Calculated properties

Ag<sub>3</sub>S<sub>2</sub>Se<sub>2</sub>Sn in C2, #5 by r²SCAN+rVV10 -> interband imaginary permittivity ε″ at 0.5 eV 16, interband imaginary permittivity ε″ at 0.75 eV 9.0, interband imaginary permittivity ε″ at 1 eV 4.2, interband imaginary permittivity ε″ at 1.25 eV 2.1, interband imaginary permittivity ε″ at 1.5 eV 1.1, interband imaginary permittivity ε″ at 2 eV 2.4
rock salt holmium bismuthide by r²SCAN+rVV10 -> interband imaginary permittivity ε″ at 0.5 eV 8.3, interband imaginary permittivity ε″ at 0.75 eV 2.1, interband imaginary permittivity ε″ at 1 eV 9.1, interband imaginary permittivity ε″ at 1.25 eV 16, interband imaginary permittivity ε″ at 1.5 eV 14, interband imaginary permittivity ε″ at 2 eV 13
Al<sub>2</sub>Ru<sub>3</sub>Ti in P4/mmm, #123 by r2SCAN -> interband imaginary permittivity ε″ at 0.5 eV 32, interband imaginary permittivity ε″ at 0.75 eV 17, interband imaginary permittivity ε″ at 1 eV 11, interband imaginary permittivity ε″ at 1.25 eV 6.8, interband imaginary permittivity ε″ at 1.5 eV 5.0, interband imaginary permittivity ε″ at 2 eV 11
Ca2Ir4AlGe3 in P-4m2 by r2SCAN -> interband imaginary permittivity ε″ at 0.5 eV 67, interband imaginary permittivity ε″ at 0.75 eV 47, interband imaginary permittivity ε″ at 1 eV 34, interband imaginary permittivity ε″ at 1.25 eV 27, interband imaginary permittivity ε″ at 1.5 eV 22, interband imaginary permittivity ε″ at 2 eV 16
Al<sub>2</sub>Ca<sub>5</sub> in R-3m, #166 by r2SCAN -> interband imaginary permittivity ε″ at 0.5 eV 35, interband imaginary permittivity ε″ at 0.75 eV 34, interband imaginary permittivity ε″ at 1 eV 31, interband imaginary permittivity ε″ at 1.25 eV 24, interband imaginary permittivity ε″ at 1.5 eV 22, interband imaginary permittivity ε″ at 2 eV 13
ordered Zr<sub>1.5</sub>Ti<sub>0.5</sub>CSb in P3m1, #156 by r2SCAN -> interband imaginary permittivity ε″ at 3 eV 12, interband imaginary permittivity ε″ at 5 eV 11
YCu2Sb2 in Cmcm by r2SCAN -> interband imaginary permittivity ε″ at 0.5 eV 57, interband imaginary permittivity ε″ at 0.75 eV 41, interband imaginary permittivity ε″ at 1 eV 28, interband imaginary permittivity ε″ at 1.25 eV 21, interband imaginary permittivity ε″ at 1.5 eV 14, interband imaginary permittivity ε″ at 2 eV 19
MgPdZn2 in Pmmn by r2SCAN -> interband imaginary permittivity ε″ at 3 eV 12, interband imaginary permittivity ε″ at 5 eV 4.7